Simulation summary

[PET-OMat-S (machine-learned potential)] Al₃FeSc₄ (space group P4/mmm, tetragonal), +1.6% equibiaxial strain in (001): ΔE vs. the undeformed cell = 2.584 meV atom⁻¹, average in-plane stress (σ_xx + σ_yy)/2 (tensile > 0) = 1.310 GPa
[MACE-MPA-0 (machine-learned potential)] TaNi5 (space group P-62m), -4.5% uniaxial strain along [0001], other dimensions held: ΔE vs. the undeformed cell = 29.83 meV atom⁻¹, uniaxial normal stress (compression negative) = -19.18 GPa